Calculated properties

According to r²SCAN+D3(BJ), Sn5SSe5Te4 in P3m1 has a density of states within about 0.4 eV of the Fermi level of 0.237 states/eV per atom.

At the r²SCAN+SOC level, neutral Ga<sub>i</sub> in ScRhGaAl<sub>4</sub> in P4/mmm, tetragonal (28-atom cell) (remark: doubtful: a label or description may not fit the structure that was computed) shows a density of states within about 0.4 eV of the Fermi level of 0.338 states/eV per atom.

According to DFT (PBEsol), a neutral P-on-As antisite (next to 2 Nb and 4 Ta) in TaNbAsP in P1 (24-atom cell) has a density of states within about 0.4 eV of the Fermi level of 0.219 states/eV per atom.

At the hybrid DFT (HSE06) level, C substituting for S in 2H-NbS2 in P63/mmc (1 in 16) shows a density of states within about 0.4 eV of the Fermi level of 0.454 states/eV per atom.